Simulation summary

α-vanadium(V) oxide, hydrogen interstitial defect (Hᵢ) | hybrid DFT (HSE06) | (+1/0) level relative to the valence band maximum: 2.66 eV | (+1/0) level's depth below the conduction band minimum: 0.60 eV
Cs2HfTe3 (Cmcm), (100) surface | DFT (r2SCAN) | surface ionization energy: 3.61 eV
Pd2 Pt1 (Cmcm), -4.5% uniaxial strain along [001] | DFT (r2SCAN) (remark: without LO-TO splitting) | ω_max(Γ): 217 cm^-1
V7WMo4Pd4 (I4mm) | PET-MAD-S 1.6 (machine-learned potential) | Voigt–Reuss–Hill shear modulus: 73.59 GPa | E_Hill: 194.1 GPa | highest Γ-point phonon frequency of the simulation cell: 274.2 cm^-1 | excess enthalpy over a mechanical mixture of P4/nmm V₂MoPd and P4/nmm W₂MoPd: -24.82 meV atom⁻¹ | polycrystalline Poisson's ratio ν (Hill average): 0.318 | longitudinal sound velocity vl (polycrystalline): 5.350 km s⁻¹
P2 Pt1 Si3 (P1), at 300 K | DFT (r2SCAN) | cubic anharmonicity of the forces at classical thermal amplitudes as a percentage of the harmonic term: 13 | 100 × τ_4ph⁻¹/τ_total⁻¹ for heat-carrying modes: 2 | 100 × κC/(κP + κC): 0.00
Cd1 F3 In1 (C2/m) | r2SCAN+rVV10 | E_f: -2.22 eV per atom
Br6 Hg1 Ta2 (C2/m) | rev-vdW-DF2 | E_f: -0.90 eV per atom
a-Si-Ge-O (cation ratio Si:Ge = 86:14) | r2SCAN+rVV10 (remark: a learned potential made the glass) | density d: 2.51 g/cm^3
MgRuAs (Pnma), neutral As interstitial, 24-atom cell | r2SCAN-L | density of states N(E) averaged over approximately EF ± 0.4 eV: 0.380 states/eV per atom
Cd1 Ge1 K2 (Cmcm), at 2 GPa | r2SCAN50 | calculated electronic band gap: 2.04 eV
Ag1 B1 Hf2 O6 (P2₁/c) | hybrid DFT (HSE06) | volume per atom: 11.4 Å^3/atom
LaGa₂(0001) on Nb₃Si₂(111) | r2SCAN+rVV10 | work of separation: 3.16 J/m^2 | shortest nearest-neighbour distance across the interface: 2.38 angstrom | V_CPD: 0.28 eV